Calculated properties

## La$_{0.5}$Y$_{0.5}$Al$_{0.75}$In$_{0.25}$O$_3$/LaGa$_{0.5}$Sc$_{0.5}$O$_3$ heterostructure (substrate: NaNbO$_3$(001))
a dielectric-dependent hybrid with spin–orbit coupling results
hole barrier from the first layer into the second: -0.198 eV
computed first layer's gap: 6.973 eV
computed second layer's gap: 6.750 eV

## β-Al$_{0.25}$Ga$_{1.75}$O$_3$/β-Al$_{0.25}$In$_{0.5}$Ga$_{1.25}$O$_3$ heterostructure (substrate: β-Ga$_2$O$_3$(010))
a dielectric-dependent hybrid with spin–orbit coupling results
remark: this method failed a lab check: barrier for holes
hole barrier from the first layer into the second: -0.121 eV

## β-Al$_{0.5}$Ga$_{1.5}$O$_3$/β-Al$_{0.5}$In$_{0.25}$Ga$_{1.25}$O$_3$ heterostructure (substrate: β-Ga$_2$O$_3$(001))
a dielectric-dependent hybrid with spin–orbit coupling results
remark: this method failed a lab check: barrier for holes
hole barrier from the first layer into the second: -0.028 eV

## Ca$_{0.5}$Pb$_{0.5}$SnO$_3$/La$_{0.5}$Y$_{0.5}$Ga$_{0.25}$Sc$_{0.75}$O$_3$ heterostructure (substrate: SrTiO$_3$(001))
a dielectric-dependent hybrid with spin–orbit coupling results
hole barrier from the first layer into the second: 0.900 eV
computed first layer's gap: 3.514 eV
computed second layer's gap: 6.524 eV

## Sr$_{0.5}$Pb$_{0.5}$HfO$_3$/PbHfO$_3$ heterostructure (substrate: PbHfO$_3$(001))
a dielectric-dependent hybrid with spin–orbit coupling results
hole barrier from the first layer into the second: 0.0252 eV
computed first layer's gap: 4.30 eV
computed second layer's gap: 3.48 eV

## Al$_{0.5625}$Ga$_{0.4375}$N/Al$_{0.1875}$Ga$_{0.8125}$N heterostructure (substrate: AlN(0001))
HSE06 with spin–orbit coupling results
remark: this method failed a lab check: barrier for holes
hole barrier from the first layer into the second: -0.372 eV

## SrZrO$_3$/La$_{0.5}$Bi$_{0.5}$In$_{0.25}$Y$_{0.75}$O$_3$ heterostructure (substrate: SrZrO$_3$(001))
a dielectric-dependent hybrid with spin–orbit coupling results
hole barrier from the first layer into the second: -1.055 eV
computed first layer's gap: 5.925 eV
computed second layer's gap: 4.102 eV

## ZnSe/Ge heterostructure (substrate: Ge(110))
HSE06 with spin–orbit coupling results
hole barrier from the first layer into the second: -1.555 eV
computed first layer's gap: 2.319 eV
computed second layer's gap: 0.716 eV
experiment: the interface of Ge with ZnSe: valence band offset = 1.52 eV (Ge's edge is the higher)

## β-Al1.5In0.25Ga0.25O3/β-AlGaO3 on β-Al0.25Ga1.75O3(−201)
a dielectric-dependent hybrid with spin–orbit coupling results
remark: this method failed a lab check: barrier for holes
hole barrier from the first layer into the second: 0.036 eV

## In0.4375Al0.5Ga0.0625As/GaAs0.625Sb0.375 on GaAs(110)
HSE06 with spin–orbit coupling results
hole barrier from the first layer into the second: -0.596 eV
computed first layer's gap: 1.354 eV
computed second layer's gap: 0.846 eV

## In$_{0.625}$Ga$_{0.375}$As$_{0.6875}$P$_{0.3125}$/In$_{0.5}$Al$_{0.5}$As$_{0.375}$P$_{0.625}$ heterostructure (substrate: In$_{0.5}$Al$_{0.5}$As$_{0.375}$P$_{0.625}$(001))
HSE06 with spin–orbit coupling results
hole barrier from the first layer into the second: 0.497 eV
computed first layer's gap: 0.893 eV

## BaTiO$_3$/K$_{0.5}$Ag$_{0.5}$Ta$_{0.5}$Nb$_{0.5}$O$_3$ heterostructure (substrate: K$_{0.5}$Ag$_{0.5}$Ta$_{0.5}$Nb$_{0.5}$O$_3$(001))
a dielectric-dependent hybrid with spin–orbit coupling results
hole barrier from the first layer into the second: 0.003 eV
computed first layer's gap: 3.199 eV
computed second layer's gap: 3.114 eV

## Ba$_{0.5}$Sr$_{0.5}$Hf$_{0.75}$Ti$_{0.25}$O$_3$/KTaO$_3$ heterostructure (substrate: KTaO$_3$(001))
a dielectric-dependent hybrid with spin–orbit coupling results
hole barrier from the first layer into the second: -0.129 eV
computed first layer's gap: 4.690 eV
computed second layer's gap: 3.775 eV

## In$_{0.3125}$Ga$_{0.6875}$As$_{0.1875}$Sb$_{0.8125}$/Zn$_{0.3125}$Cd$_{0.6875}$Se heterostructure (substrate: GaSb(110))
HSE06 with spin–orbit coupling results
hole barrier from the first layer into the second: 1.416 eV
computed first layer's gap: 0.310 eV
computed second layer's gap: 1.389 eV

## CaSnO$_3$/SrSnO$_3$ heterostructure (substrate: NdScO$_3$(001))
a dielectric-dependent hybrid with spin–orbit coupling results
hole barrier from the first layer into the second: -0.046 eV
computed first layer's gap: 4.693 eV
computed second layer's gap: 4.411 eV